crystal & symmetry & system & functional & result \\
\hline
Ba(IO3)2·H2O & C2/c & - & DD-r2SCANH with spin-orbit coupling & calculated energy gap 6.5 eV \\
Na3V2Mn2H12 & #81 & (103)-oriented surface & r2SCAN+rVV10 & E_surf 0.6 J m-2 \\